When Y4CuAl12 (space group Im-3m) is calculated with r2SCAN, the computed E_gap is 0.00 eV.